Simulation summary

1. Ca3Si2C2 (Cmmm): HSE magnetic moment 0.00 μB per formula unit
2. NdRe$_2$Si$_2$ (Imma): r²SCAN (remark: 4f moments left out) magnetic moment per formula unit 0.00 μB
3. CuCoScF$_7$ (P1): r2SCAN+U (remark: the magnetic order is undecided) magnetic moment 0.75 μB/formula unit
4. MnFePtNi (Pmmm): GGA-PBEsol (remark: doubtful; another spin order may be lower) magnetic moment per formula unit 6.10 μB